DFT results

cubic Zr6PtAg (space group Pm-3) by EAM (force field) → volume of the conventional unit cell (Z = 1) 174.5 Å³
HfTa5N6 (space group P-6m2) by DFT-PBE → volume of the conventional unit cell (12 atoms) 130.7 Å³
monoclinic NbOBr2Cl (space group C2) by vdW-DF3-opt2 → volume of the conventional unit cell 548.2 Å³, number of formula units Z 4, volume per atom 27.41 Å³
vacancy-ordered double perovskite Rb2SnCl6 (space group Fm-3m) by DFT-r2SCAN → volume of the conventional unit cell (36 atoms) 1047 Å³, volume per atom 29.10 Å³
hexagonal ZrTaAl (space group P6_3/mmc) by DFT-r2SCAN → volume of the conventional unit cell 111.6 Å³, number of formula units Z 2
monoclinic NH4MoCl4 (space group C2) by r²SCAN+rVV10 → volume of the conventional unit cell 632.8 Å³, number of formula units Z 4
cubic K2AgCoF6 (space group Fm-3m) by DFT-PBEsol → volume of the conventional unit cell 593.3 Å³, number of formula units Z 4, volume per atom 14.83 Å³
orthorhombic Pd3NiSi8 (space group Cmmm) by PW91 → volume of the conventional unit cell 383.5 Å³, number of formula units Z 2
monoclinic MgSnPAs (space group Cc) by DFT-r2SCAN → volume of the conventional unit cell 420.7 Å³, number of atoms in the cell 16
cubic ScNiCuIn (space group F-43m) by DFT-r2SCAN → volume of the conventional unit cell (16 atoms) 249.3 Å³
cubic VCr3 (space group Fm-3m) by LAK → volume of the conventional unit cell 194.9 Å³, number of atoms in the cell 16, volume per atom 12.18 Å³
orthorhombic MgAl2 (space group Immm) by DFT-r2SCAN → volume of the conventional unit cell 107.9 Å³, number of formula units Z 2
Mg3Ga (space group P63/mmc) by DFT-r2SCAN → volume of the conventional unit cell 160.2 Å³, number of formula units Z 2
tetragonal B2Te5 (space group I4/m) by DFT-PBEsol → volume of the conventional unit cell (Z = 2) 356.0 Å³, volume per atom 25.43 Å³
MgHg5Se4Te2 (space group P3m1) by r²SCAN+SOC → volume of the conventional unit cell (Z = 1) 369.1 Å³, volume per atom 30.76 Å³
FeCu3Sb4Te4 (space group Pm) by HISS (remark: not the ground state) → volume of the conventional unit cell 346.2 Å³, number of atoms in the cell 12, volume per atom 28.85 Å³
monoclinic In3Sc2N5 (space group C2/m) by PET-OMAD-S (machine-learned potential) → volume of the conventional unit cell 240.5 Å³, number of formula units Z 2
Rb2SnTe2S (space group P-1) by r²SCAN+rVV10 → volume of the conventional unit cell 478.1 Å³, number of formula units Z 2, volume per atom 39.84 Å³
Na3Ca3GaP4 (space group P63mc) by DFT-r2SCAN → volume of the conventional unit cell 508.6 Å³, number of atoms in the cell 22, volume per atom 23.12 Å³
rock-salt lanthanum monoselenide by DFT (LDA) → volume of the conventional unit cell 213.8 Å³, number of formula units Z 4
LaRu2RhB2 (space group Cmmm) by DFT-r2SCAN → volume of the conventional unit cell (Z = 2) 162.6 Å³
hexagonal LuNiPb (space group P-62m) by DFT-HSE06 → volume of the conventional unit cell (Z = 3) 179.6 Å³, volume per atom 19.96 Å³
WRu8 (space group I4/mmm) by DFT-HSE06 → volume of the conventional unit cell 244.0 Å³, number of atoms in the cell 18
trigonal WSSe (space group P3m1) by GFN1-xTB (tight binding) → volume of the conventional unit cell 214.3 Å³, number of atoms in the cell 12
Sr3Bi2Se4Te2 (space group R-3m) by r²SCAN+D3(BJ) → volume of the conventional unit cell (hexagonal axes) 1045 Å³, number of formula units Z 3, volume per atom 31.67 Å³
hexagonal Cu6SnGe (space group P-6m2) by DFT-HSE06 → volume of the conventional unit cell 109.2 Å³, number of atoms in the cell 8
La2NiCuC (space group P4/mmm) by DFT-HSE06 → volume of the conventional unit cell 103.1 Å³, number of atoms in the cell 5
tetragonal CaMgSn2Al (space group I-4m2) by optPBE-vdW → volume of the conventional unit cell (Z = 2) 264.8 Å³, volume per atom 26.48 Å³
W5TiN6 (space group P-6m2) by DFT-PBEsol → volume of the conventional unit cell (12 atoms) 119.4 Å³
SnGe (space group P63/mmc) by DFT-r2SCAN → volume of the conventional unit cell (4 atoms) 97.00 Å³
monoclinic HfIn5Pt4 (space group C2/m) by DFT-PBEsol → volume of the conventional unit cell 398.4 Å³, number of formula units Z 2
monoclinic ZnSiAsSb (space group Cc) by PET-MAD-S 1.6 (machine-learned potential) → volume of the conventional unit cell 389.6 Å³, number of formula units Z 4